According to DFT-r2SCAN, Re2IrGaGe4 (space group P-4n2, No. 118) (temperature: 300) has a largest eigenvalue of κ_lat (r2SCAN, phonon BTE, T = 300 K) of 2.14 W m⁻¹ K⁻¹, a r2SCAN-BTE orientationally averaged lattice thermal conductivity at 300 K in the isotopically pure limit of 2.00 W m⁻¹ K⁻¹, a Γ_4ph/Γ_total of heat-carrying phonons at 300 K (r2SCAN, BTE) of 6.5 %, a phonon MFP at 50% of cumulative κ_L at 300 K from the Boltzmann transport equation with r2SCAN of 25.2 nm, a r2SCAN phonon thermal conductivity in the a direction at 300 K from Boltzmann transport theory of 2.14 W m⁻¹ K⁻¹ and a b-axis κ_l at T = 300 K obtained by solving the BTE with the r²SCAN functional of 2.14 W m⁻¹ K⁻¹.
At the SCAN+rVV10 level, Te5Se3O16 (space group Pm, No. 6) (remark: doubtful: the cell and its end members may not have kept one structure) shows a ΔH_mix relative to SeO2 (P42/mbc) and TeO2 (P42/mbc) of -7.041 meV atom⁻¹.
According to r2SCAN-L, Ta4Nb3 (space group P6/mmm, No. 191) has a heat of formation of 0.14 eV per atom.
According to BEEF-vdW, HfTiPt10 (space group C2/m, No. 12) has a DOS within ~0.4 eV of E_F of 0.778 states/eV per atom.
At the r2SCAN+U and HSE06 level, Cr2ReO6 (space group P42/mnm, No. 136) shows an electronic contribution to the dielectric constant of 6.76, a lattice contribution to the static dielectric constant of 8.91, a refractive index (RI) of 2.60, an optical birefringence of 0.171, a sub-bandgap reflectance of 0.197 and an electronic part of the polarisability (α_el) of 14.5 Å³ per formula unit.
At the DFT-r2SCAN level, FeCoAl2 (001) (space group I4/mmm, No. 139) (terminated by FeCo over 2 Al) shows a work function Φ of 4.04 eV.
According to DFT-r2SCAN, Y3Pt4In4 (space group Immm) has a bare Drude plasma energy of 3.83 eV, a lowest principal unscreened plasma frequency of 2.98 eV, a lowest-energy plasmon of 12.68 eV, a localised surface plasmon Q factor (−ε_1/ε_2) for 633 nm light of 0.28, a fraction of incident sunlight absorbed by an opaque specimen of 39 % and a luminous transmittance T_lum for a 10 nm thin film of 29 %.
At the DFT-r2SCAN level, BaCu2Ga2Al (space group Cmcm, No. 63) shows a plasma energy ħω_p of 3.08 eV, a root-mean-square Fermi velocity of 5.53 ×10⁵ m/s, a ρλ of 30.2 ×10⁻¹⁶ Ω m², a lowest Drude plasma frequency of 2.14 eV, a ħω_p (max) of 3.51 eV and a ρ_0λ along the best axis of 23.7 ×10⁻¹⁶ Ω m².
According to DFT-PBEsol, NaYRuH6 (space group F-43m, No. 216) ((111) in-plane biaxial strain of -1.6%) has a ΔE vs. the undeformed cell of 2.313 meV atom⁻¹ and an average in-plane stress (tensile positive) of -2.558 GPa.
According to r2SCAN+rVV10, the 121Sb Mössbauer effect in Sr3GdSb3 (space group Cc, No. 9) has a mean isomer shift δ with respect to InSb of 1.40 mm/s.
At the DFT-HSE06 level, BaGeO2(OH)2 (space group Cc) shows a calculated bandgap of 5.87 eV.
At the DFT-r2SCAN level, AuNiSn4 (space group P4/mmm, No. 123) shows a V/N of 22.7 Å³/atom.
At the DFT-r2SCAN level, RbSrZnF6 (space group Imma, No. 74) shows an E above hull of 25 meV atom⁻¹, an atomization energy per atom of 4.00 eV per atom and a theoretical density of 3.97 g/cm³.
At the DFT-HSE06 level, Sn2Se3 (space group Pnma, No. 62) shows a calculated E_g (direct) of 0.85 eV.
At the DFT (LDA) level, Ge4Si7C (space group P3m1, No. 156) ((0001) in-plane biaxial strain of +0.75%) shows a V/N of 19.0 Å³/atom.
According to DFT-PBEsol, Pt7Pd (space group Fm-3m, No. 225) ((001) in-plane biaxial strain of +1.5%) has a V/N of 15.1 Å³/atom.